First-principles data

Within DD-RSH-CAM, the point defect V_O in monoclinic La2SiO5 (P2_1/c, No. 14) (site 4e at 0.11 0.13 0.95) is found to have a transition level above valence band (+2/+1) of 4.63 eV, a transition level below conduction band (+2/+1) of 3.08 eV, a transition level above valence band (+1/0) of 5.82 eV, a transition level below conduction band (+1/0) of 1.88 eV, a transition level above valence band (0/-1) of 6.75 eV and a transition level below conduction band (0/-1) of 0.96 eV.